DFT results

Formula	Space group	Case	Method	Remark	Result
MnGaO₂(BO₃)	P2₁/c	-	r²SCAN+U	-	heat of formation -2.19 eV atom⁻¹
wurtzite zinc(II) oxide	P6₃mc	fluorine at the oxygen position adjacent to indium at the zinc position	HSE06	-	metastable (2+/+) thermodynamic transition level above the valence band edge 2.52 eV; metastable (2+/+) thermodynamic transition level below the conduction band edge 0.01 eV; metastable (+/0) thermodynamic transition level above the valence band edge 2.34 eV; metastable (+/0) thermodynamic transition level below the conduction band edge 0.19 eV
Pnma SrRuO3(010) on C2/c Ba2ZnO3(001)	-	-	r²SCAN+rVV10	this method failed a lab check: work of separation	ideal work of separation (W_sep) 2.64 J m-2
PdAu₂In	P3m1	-	PBEsol	-	mean atomic volume 17.5 Å³ per atom
Sc₃CuO	P4/mbm	-	r²SCAN	-	stiffness coefficient c11 207 GPa; stiffness coefficient c12 59.9 GPa; stiffness coefficient c13 66.2 GPa; stiffness coefficient c33 205 GPa; stiffness coefficient c44 71.6 GPa; stiffness coefficient c66 58.8 GPa
RbNd₂PTe₂	P3̄m1	-	r²SCAN+rVV10	-	heat of formation -1.67 eV atom⁻¹
ScHfN₂	P4/mmm	-	r²SCAN	-	Sc-site V_zz 0.14 ×10²¹ V/m²; scandium electric field gradient (EFG) asymmetry parameter 0.00; modulus of the scandium nuclear quadrupole coupling e²Qq/h 0.719 MHz; Sc NQR frequency ν_NQR (highest line) 0.154 MHz; Hf-site V_zz -3.10 ×10²¹ V/m²; hafnium electric field gradient (EFG) asymmetry parameter 0.00
scandium aluminate perovskite	-	aluminum on the scandium site	r²SCAN with HSE06 band edges	further charges may be stable	(+/0) thermodynamic transition level above the valence band edge 0.71 eV; (+/0) thermodynamic transition level below the conduction band edge 5.86 eV
(1 0 1) ordered MgTe₀.₅S₀.₅ surface	I4̄2d	top layer half a layer of Te, then Mg, from the bulk band edges	HSE06	-	surface IP 6.69 eV
Ga2SnBi2	I4/mmm	-	r²SCAN+rVV10	-	closest Ga–Ga contact distance 2.73 Å; nearest-neighbour bond length d(Ga–Bi) 3.16 Å; nearest-neighbour bond length d(Sn–Bi) 3.28 Å
V4MnFe3	P4/mmm	-	r²SCAN	-	reflectivity (450 nm) 51 %; reflectivity (550 nm) 47 %; reflectivity (633 nm) 48 %; reflectivity (650 nm) 48 %
YAl₃N₄	Cm	manganese at the yttrium position	HSE06	-	(2+/+) thermodynamic transition level above the valence band edge 0.58 eV; (2+/+) thermodynamic transition level below the conduction band edge 3.16 eV; (+/0) thermodynamic transition level above the valence band edge 1.25 eV; (+/0) thermodynamic transition level below the conduction band edge 2.49 eV; (0/-) thermodynamic transition level above the valence band edge 2.06 eV; (0/-) thermodynamic transition level below the conduction band edge 1.68 eV